Computed values

According to r2SCAN+U, YCoF5 (space group C2/c) has a unit-cell volume (Z = 4) of 410.2 Å³.